| Crystal | Symmetry | System | Theory | Remark | Result |
|---|---|---|---|---|---|
| SnCu2Pd2 | #12 | under biaxial strain of +3% in the (001) plane, other dimensions fixed | r²SCAN | - | R(589 nm) 56.35 %; index of refraction at 589 nm 1.680; imaginary part of the refractive index at 589 nm 2.866; index of refraction at 193 nm 1.439; imaginary part of the refractive index at 193 nm 1.784 |
| orthorhombic MgSiN2(100) on tetragonal SrAu2O4(100) | - | - | r2SCAN+rVV10 | - | work per unit area to separate the interface into two free surfaces 3.18 J m-2; shortest film–substrate distance 1.47 Å; dipole potential step across the interface 0.227 eV |
| SnAg2CaS4 | #121 | - | r2SCAN+rVV10 and r2SCAN | signs depend on the cell's orientation | piezoelectric constant d14 -22.5 pC/N; piezoelectric constant d36 -53.1 pC/N |
| C4H8Cl2O2Sn | #14 | - | r2SCAN+rVV10 | - | ΔE_hull 179 meV/atom; cohesive energy (E_coh) 4.11 eV per atom; crystallographic density D_x 2.28 g/cm^3; E_form (SOC) -0.498 eV per atom |